Simulation summary

compound	space group	functional	remark	refractive index at 193 nm
Ti4PbSn	P-6m2	r²SCAN	doubtful: two programs disagree under PBEsol	1.939
Mg4PtPd2Ag	R-3m	r²SCAN	doubtful: two programs disagree under PBEsol	0.997